First-principles data

According to HISS, Ru2FeAl intermetallic in Fm-3m (remark: not the ground state) has a net moment of 4.46 μB per formula unit.
At the DFT-HSE06 level, the iron bismuth niobium oxide Fe2BiNbO6 in R3 (remark: another spin order may be lower) shows a net moment of 8.0 μB per formula unit.
At the DFT-r2SCAN level, MnFePdNi intermetallic in Pmmm (remark: another spin order may be lower) shows a net moment of 8.28 μB per formula unit.
At the DFT-r2SCAN level, Ce2Nd2O7 in Fd-3m (remark: 4f moments left out) shows a net moment of 0.00 μB per formula unit.
According to DFT-r2SCAN, Sc4MgIn5 intermetallic in P4/mmm has a net moment of 0.00 μB per formula unit.
According to PBE+U, inverse spinel CuFe2O4 in Imma has a net moment of 1.00 μB per formula unit.
At the DFT-r2SCAN level, the magnesium cobalt beryllium silicide MgCo2Be8Si in P3m1 shows a net moment of 0.00 μB per formula unit.
According to DFT-PBE, Ba3Ni4Sb6 in C2/m has a net moment of 0.00 μB per formula unit.
According to optB86b-vdW, the lead platinum iodide PbPtI6 in R-3 has a net moment of 0.00 μB per formula unit.
According to DFT-r2SCAN, TiRhCoNi intermetallic in Pmmm has a net moment of 1.65 μB per formula unit.
According to DFT-r2SCAN, KCN (potassium cyanide) in P4mm has a net moment of 0.00 μB per formula unit.
According to DFT-r2SCAN, Fe3Pt in Fm-3m has a net moment of 9.39 μB per formula unit.